{"compound": "LiSr2(SO4)2(OH)", "space_group": "P31", "method": "r2SCAN", "cell volume [Å³]": 575.5, "number of atoms in the cell": 45}
{"compound": "Sc2Hg2O", "space_group": "Fd-3m", "method": "PBEsol", "unit cell volume [Å³]": 771.6, "number of atoms in the cell": 40}
{"compound": "Rh3Ag2Cu2", "space_group": "I4mm", "method": "optB88-vdW", "cell volume V (Z = 2) [Å³]": 203.5}
{"compound": "Ba4CaZr3O11", "space_group": "Amm2", "method": "r2SCAN", "conventional cell volume (38 atoms) [Å³]": 624.7}
{"compound": "orthorhombic tridymite (SiO2)", "space_group": "C2221", "method": "PBEsol+D3", "conventional cell volume [Å³]": 311.4, "number of formula units Z": 8}
{"compound": "ordered Cd0.625Mg0.375Se0.75Te0.25", "space_group": "R3m", "method": "PET-MAD-S 1.6 (machine-learned potential)", "volume of the unit cell (hexagonal axes) [Å³]": 1412, "number of atoms in the cell": 48}
{"compound": "Ga3As2PO12", "space_group": "C2", "method": "r2SCAN", "volume of the unit cell (Z = 2) [Å³]": 484.2}
{"compound": "KCuMnS2", "space_group": "I-4m2", "method": "PBEsol", "cell volume [Å³]": 197.5, "number of formula units Z": 2}
{"compound": "PbO", "space_group": "I4/mmm", "method": "HSE06", "cell volume [Å³]": 233.8, "number of atoms in the cell": 8}
{"compound": "ZrSiO4", "space_group": "Cmmm", "method": "PET-MAD-S 1.6 (machine-learned potential)", "cell volume V [Å³]": 123.2, "number of atoms in the cell": 12}
{"compound": "TiNbC2", "space_group": "R-3m", "method": "PBEsol", "unit cell volume (hexagonal axes, Z = 6) [Å³]": 251.5}
{"compound": "Zr2O", "space_group": "P-3m1", "method": "PET-OMAD-S (machine-learned potential)", "volume of the conventional unit cell [Å³]": 46.68, "number of atoms in the cell": 3}